First-principles data

r²SCAN run on orthorhombic YZr2Cu4Ge4 [Immm] finished: Y 4d projected DOS at the Fermi level (states/eV per Y atom) = 0.63, Zr 4d projected DOS at the Fermi level (states/eV per Zr atom) = 1.05, Cu 3d projected DOS at the Fermi level (states/eV per Cu atom) = 0.094, Ge 4s projected DOS at the Fermi level (states/eV per Ge atom) = 0.018, Ge 4p projected DOS at the Fermi level (states/eV per Ge atom) = 0.16
DD-RSH-CAM run on orthorhombic BaAu2P4 [Fddd], H_{i} finished: (+1/0) thermodynamic transition level above the valence band edge = 0.64 eV, (+1/0) thermodynamic transition level below the conduction band edge = 0.01 eV
r²SCAN run on BiWSbO6 [C2] finished: principal component of the electric field gradient at the bismuth site = -46.9 ×10²¹ V/m², electric field gradient asymmetry η at the bismuth nucleus = 0.16, absolute value of the nuclear quadrupole coupling constant of bismuth = 479 MHz, position of the highest-frequency peak in the bismuth NQR spectrum = 79.6 MHz, principal component of the electric field gradient at the antimony site = -41.6 ×10²¹ V/m², electric field gradient asymmetry η at the antimony nucleus = 0.35
r²SCAN run on tetragonal ScSbSe [P4/nmm] finished: absolute value of the nuclear quadrupole coupling constant of antimony = 377 MHz, position of the highest-frequency peak in the antimony NQR spectrum = 113 MHz, principal component of the electric field gradient at the selenium site = -2.16 ×10²¹ V/m², electric field gradient asymmetry η at the selenium nucleus = 0.00
r²SCAN run on tetragonal CaY2Zn [P4mm] finished: principal component of the electric field gradient at the calcium site = -1.72 ×10²¹ V/m², electric field gradient asymmetry η at the calcium nucleus = 0.00, absolute value of the nuclear quadrupole coupling constant of calcium = 1.70 MHz, position of the highest-frequency peak in the calcium NQR spectrum = 0.363 MHz, principal component of the electric field gradient at the zinc site = -0.69 ×10²¹ V/m², electric field gradient asymmetry η at the zinc nucleus = 0.00
r2SCAN+U run on rhombohedral EuMn(CO3)2 [R-3] finished: average Bader charge of Eu = 1.70 e, average Bader charge of Mn = 1.62 e, average Bader charge of C = 2.35 e, average Bader charge of O = -1.34 e
r²SCAN run on Sc4NbRu5 [P4/mmm] finished: resistivity at 300 K with current parallel to a = 6.2 micro-ohm cm, electrical resistivity along the c axis at 300 K = 9.3 micro-ohm cm
LDA+SOC run on cubic Y2PdAg [Fm-3m] finished: near-Fermi-level density of states (DOS, window half-width ≈ 0.4 eV) = 0.740 states/eV per atom
r2SCAN+rVV10 run on Fr4SnTe4 [I-42m] finished: ρ = 5.40 g/cm³, energy relative to the most stable decomposition products = 25 meV/atom
r²SCAN run on orthorhombic ScHfC [Pmmn] finished: Sc 3d projected DOS at the Fermi level (states/eV per Sc atom) = 0.89, Hf 5d projected DOS at the Fermi level (states/eV per Hf atom) = 0.74, C 2p projected DOS at the Fermi level (states/eV per C atom) = 0.096
r2SCAN+rVV10 with HSE06 band edges run on In2Se3 [Imm2], Sn on In's site (remark: further charges may be stable) finished: N_unpaired (q = +1) = 0.00, N_unpaired (q = 0) = 1
r²SCAN run on HfCrP [Pnma], dilute Si solute (remark: it replaces P) finished: heat of solution ΔH_sol at the solubility limit = -0.21 eV, ΔV = 3.2 Å³ per solute atom
HSE run on orthorhombic Li5MnBr8 [Cmmm] finished: calculated band gap = 1.21 eV
r2SCAN with HSE06 band edges run on monoclinic LiAlSi2O6 [C2/c], Mg_{Al} (remark: further charges may be stable) finished: zero-phonon line for electron capture in charge state 0 = 5.64 eV, reorganization energy for electron capture by the q = 0 defect = 1.56 eV, mean energy of the phonons coupled to electron capture by a center of charge 0 = 83 meV, S (Huang–Rhys, lower bound) for e⁻ capture at q = 0 = 18.7, classical barrier for nonradiative electron capture in the 0 charge state = 2.65 eV, peak emission energy Eem for electron capture at charge 0 (if radiative) = 4.07 eV
r2SCAN+U and HSE06 run on CrSnGeO6 [P42nm] (remark: signs depend on the cell's orientation) finished: piezoelectric stress coefficient e15 = -1.40 C m⁻², piezoelectric stress coefficient e31 = 0.02 C m⁻², piezoelectric stress coefficient e33 = 0.14 C m⁻²
r2SCAN+rVV10 run on monoclinic CeAg3Br7 [Cm] finished: Ag 4d orbital occupancy per atom = 9.9, DOS-weighted average of E − E_VBM over occupied Ag 4d states = -2.60 eV, Ce 5d orbital occupancy per atom = 2.0, Ce 4f orbital occupancy per atom = 1.0, DOS-weighted average of E − E_VBM over occupied Ce 4f states = -1.42 eV, Br 4p orbital occupancy per atom = 5.4
HSE06+D3 run on Be3SeS2 [C2/m] finished: calculated band gap = 4.35 eV
r2SCAN+rVV10 with HSE06 band edges run on P-3m1 CaMg2N2(0001)/Fm-3m SrS(100) stack finished: barrier height for holes going from CaMg2N2 to SrS = 1.73 eV, barrier height for electrons going from SrS to CaMg2N2 = 1.62 eV
HSE run on monoclinic Ba3Sr2CaO6 [C2/m] finished: calculated smallest valence-to-conduction band separation at the same k-point = 3.95 eV, calculated band gap with SOC = 3.92 eV
r2SCAN+U run on brownmillerite-type Ca2FeGaO5, (001) facet, outermost layer 2 O, subsurface O finished: μ_loc (topmost Fe atoms) = 3.67 μB
r²SCAN run on monoclinic RbMo2PoO8 [C2/c] finished: total magnetic moment per atom = 0.08 μB per atom
r2SCAN+rVV10 run on trigonal AgBi4Te7 [P-3m1] finished: ρλ along the worst axis = 84.4 ×10⁻¹⁶ Ω m²
r²SCAN run on tetragonal NbAu3 [P4/mmm] finished: principal component of the electric field gradient at the niobium site = 2.27 ×10²¹ V/m², electric field gradient asymmetry η at the niobium nucleus = 0.00, absolute value of the nuclear quadrupole coupling constant of niobium = 17.5 MHz, position of the highest-frequency peak in the niobium NQR spectrum = 2.92 MHz
HSE run on KZnNpS3 [Cmcm] finished: calculated smallest valence-to-conduction band separation at the same k-point = 1.78 eV
r2SCAN+U run on orthorhombic SrMnO2I [Cmcm], T/K = 600 finished: median speed of the phonons responsible for heat conduction along the easiest heat-flow direction = 3.4 km/s, median phonon lifetime (heat-carrying modes, κ_max direction) = 0.97 ps
r²SCAN run on tetragonal MnGa2 [P4/mmm] finished: atomic volume = 16.3 Å^3/atom
r2SCAN with HSE06 band edges run on 4H-SiC, Mo_{Si}, 2a site (0, 0, 0), most favorable growth conditions for the defect finished: formation energy for EF in the middle of the band gap = 3.56 eV
r²SCAN run on tetragonal Ca3Ag4In [P4/mmm] finished: atomic volume = 23.4 Å^3/atom
r2SCAN+U run on Rb2NpF8 [I4/mmm] finished: principal component of the electric field gradient at the rubidium site = 1.69 ×10²¹ V/m², electric field gradient asymmetry η at the rubidium nucleus = 0.00, absolute value of the nuclear quadrupole coupling constant of rubidium = 5.46 MHz, position of the highest-frequency peak in the rubidium NQR spectrum = 2.73 MHz, principal component of the electric field gradient at the fluorine site = 9.87 ×10²¹ V/m², electric field gradient asymmetry η at the fluorine nucleus = 0.07
r2SCAN+SOC run on zincblende AlN, holes finished: peak thermoelectric power factor per relaxation time at 300 K = 47 ×10¹⁰ W/(m K² s), peak thermoelectric power factor per relaxation time at 600 K = 98 ×10¹⁰ W/(m K² s), peak thermoelectric power factor per relaxation time at 900 K = 140 ×10¹⁰ W/(m K² s)
r2SCAN+rVV10 run on Ag2HgAuCl6 [P1] finished: Hg–Cl nearest-neighbor distance = 2.38 angstrom, Au–Cl nearest-neighbor distance = 2.42 angstrom, Ag–Cl nearest-neighbor distance = 2.58 angstrom
r²SCAN run on tetragonal La2Pd5Zn2 [P4/mmm] finished: reflectance dip wavelength = 570 nm, dip reflectance = 43 %